DFT results

When Fe₇W₃Si₂ [P3m1, No. 156] is calculated with r2SCAN (remark: the magnetic order is undecided), the maximum local magnetic moment is 3.06 μ_B, the magnetization is 0.00 T, the absolute value of the spin polarization at E_F is 0.00 % and the ferromagnetic stabilization energy relative to the lowest competing magnetic order is -2 meV per magnetic atom.
We ran r2SCAN on Cu₄MgGd [F4̄3m, No. 216] and found that its maximum local magnetic moment is 7.12 μ_B, its magnetization is 0.00 T, its absolute value of the spin polarization at E_F is 0.00 % and its ferromagnetic stabilization energy relative to the lowest competing magnetic order is -22 meV per magnetic atom.
When Ni2Pd4Te [P4/mmm] is calculated with r2SCAN, the maximum local magnetic moment is 1.33 μ_B and the absolute value of the spin polarization at E_F is 0.00 %.
When CaCoPt4AuSn [Pmmn] is calculated with r2SCAN, the maximum local magnetic moment is 2.10 μ_B, the magnetization is 0.00 T, the absolute value of the spin polarization at E_F is 0.00 % and the ferromagnetic stabilization energy relative to the lowest competing magnetic order is -36 meV per magnetic atom.